Computed values

Sr2Mg16In in R3m | r²SCAN with the coupling to phonons | Sommerfeld coefficient γ (r2SCAN, SOC-corrected where applicable): 21.98 mJ/(mol K²)
Cu16Gd15LaO48 in R32, no. 155 | r²SCAN+U | ρ_calc: 8.14 g/cc | formation energy with respect to competing phases: 83 meV per atom
AcCrOSe2 in C2/m, no. 12 | DFT (r2SCAN) | Cr–O nearest-neighbor distance: 1.99 angstrom | Ac–O nearest-neighbor distance: 2.47 angstrom | Cr–Se nearest-neighbor distance: 2.57 angstrom
B3Ir7Zn5 in Pmma, no. 51 | DFT (r2SCAN) | atomic volume: 12.4 Å3/atom
CoCsNpS3 in Cmcm, no. 63 | r²SCAN+rVV10 | atomic volume: 25.9 Å3/atom
F2SSeY2 in P2/c, no. 13, 2/2 SL | PET-MAD-S 1.6 (machine-learned potential) | E_form: -3.24 eV/atom
FeO6PoY in P-31c, no. 163 | r²SCAN+U | theoretical band gap Eg: 1.79 eV
Si3C2Ge in I-4m2, -1.5% biaxial strain in the (100) plane | DFT (r2SCAN) | atomic volume: 13.0 Å3/atom
Ag3CuSb3Se8 in R-3m, no. 166 | DFT (r2SCAN) | magnetic moment per atom: 0.08 μ_B/atom
Au2Zn2In in I4/mmm, neutral Au-on-Zn antisite, 25-atom cell | hybrid DFT (HSE06) | D(E) averaged from about 0.4 eV below to about 0.4 eV above EF: 0.288 states/eV per atom
amorphous ZrTaN (atomic ratio Zr:Ta:N = 55:11:34) | DFT (r2SCAN) (remark: a learned potential made the glass) | volumetric mass density: 7.661 g/cc | ⟨CN⟩: 10.33 | mean bond distance: 2.833 angstrom | formation energy E_f: -1.026 eV/atom
CePmS3 in Pnma, no. 62 | DFT (r2SCAN) | Pm–S nearest-neighbor distance: 2.82 angstrom | Ce–S nearest-neighbor distance: 2.84 angstrom
Rb2Pd3S4 in Fmmm, at 600 K | DFT (r2SCAN) | phonon frequency below which 50% of the heat is carried: 89 cm⁻¹ | phonon frequency below which 90% of the heat is carried: 159 cm⁻¹
Cu4MgY in F-43m, no. 216 | DFT (r2SCAN) | median phonon energy weighted by contribution to the resistivity at 77 K: 15 meV
K3Te8ThY3 in R-3m, no. 166 | r²SCAN+rVV10 | electric field gradient (EFG) Vzz at potassium nuclei: -0.80 ×10²¹ V/m² | K-site field-gradient asymmetry parameter: 0.40 | absolute value of eQV_zz/h at the potassium nucleus: 1.16 MHz | highest pure quadrupole resonance frequency of potassium: 0.595 MHz | electric field gradient (EFG) Vzz at yttrium nuclei: -0.22 ×10²¹ V/m² | Y-site field-gradient asymmetry parameter: 0.07
MnS4Sb2 in Pnma, no. 62, at a temperature of 300 K | DFT (r2SCAN) | phonon frequency below which 50% of the heat is carried: 35 cm⁻¹ | phonon frequency below which 90% of the heat is carried: 92 cm⁻¹